Computed values

| compound | symmetry | theory | remark | result |
|---|---|---|---|---|
| NiCu2Al3 | P4/mmm, #123 | PET-OMat-S (machine-learned potential) | - | cell volume V (Z = 1) 76.58 Å³ |
| ZnHg4SSeTe3 | Cm, #8 | DFT-PBEsol | - | unit cell volume 595.6 Å³; number of formula units Z 2; volume per atom 29.78 Å³ |
| PtNiSi2 | Pmc21, #26 | DFT-PBEsol | - | conventional cell volume (8 atoms) 107.1 Å³; volume per atom 13.39 Å³ |
| Sr3YO4 | P2/c, #13 | r²SCAN+rVV10 | - | volume of the unit cell (Z = 2) 254.7 Å³ |
| Mg2LaTaO6 | R-3 | PW91 | - | unit cell volume (hexagonal axes, 30 atoms) 396.9 Å³; volume per atom 13.23 Å³ |
| ZnHg3S3Se | R3m, #160 | DFT-r2SCAN | - | unit cell volume (hexagonal axes) 603.3 Å³; number of formula units Z 3 |
| Al2AsSb | Pmn21 | DFT-PBEsol | doubtful | unit cell volume 207.6 Å³; number of formula units Z 2; volume per atom 25.95 Å³ |
| zinc metasilicate ilmenite | - | SevenNet-l3i5 (machine-learned potential) | - | volume of the conventional unit cell (hexagonal axes) 279.8 Å³; number of atoms in the cell 30 |
| Mg5Ta3N8 | R-3m | DFT-r2SCAN | - | conventional cell volume (hexagonal axes, 48 atoms) 497.3 Å³ |
| Cd4Sb2Se | I4/mmm, #139 | PET-OMAD-S (machine-learned potential) | - | unit-cell volume (Z = 2) 401.4 Å³ |
| TiMnCu4Ga2 | P4/mmm | DFT-r2SCAN | - | volume of the unit cell (8 atoms) 105.4 Å³; volume per atom 13.17 Å³ |
| Mg7Se2Te5 | R3m | DFT-HSE06 | - | volume of the conventional unit cell (hexagonal axes, Z = 3) 1324 Å³ |